Computed values

PrS6Y3 in P2_1/m / r2SCAN meta-GGA / average ħω_LO 39 meV
RhPtCuSn in F-43m / r2SCAN meta-GGA / Fermi-level density of states g(E_F) in the presence of SOC 0.68 per eV per atom
ScFeIn5 in Pmmm, Cr substituting for Fe, 1 in 4 / GGA-PBEsol / DOS near E_F (about ±0.4 eV) 0.528 states/eV per atom / spin polarization near E_F 1.51 % / total spin magnetic moment of the cell 1.525 Bohr magnetons / maximum site-projected spin moment 2.889 Bohr magnetons
TaIrSn in F-43m, temperature: 300 / HSE06 hybrid DFT / HSE06 κ_ph(300 K) along the crystallographic c axis from the Peierls–Boltzmann equation 23.31 W m-1 K-1